Computed values

When W(110) [Im-3m] on a hexagonal InN(10-10) substrate is calculated with r²SCAN+rVV10, the shortest nearest-neighbor distance across the interface is 1.94 Å and the dipole potential step across the interface is 0.310 eV. When P-6m2 WN(0001) on I41md NbP(001) is calculated with r²SCAN+rVV10, the shortest nearest-neighbor distance across the interface is 2.68 Å and the Φ(WN) − Φ(NbP) is 1.14 eV. When Aea2 Si2CN4(100) on Fd-3m C(110) is calculated with r²SCAN+rVV10, the shortest nearest-neighbor distance across the interface is 1.38 Å. When trigonal SiO2(01-11) on a tetragonal AlInP2(100) [zincblende (110)] substrate is calculated with r²SCAN+rVV10, the shortest nearest-neighbor distance across the interface is 1.68 Å.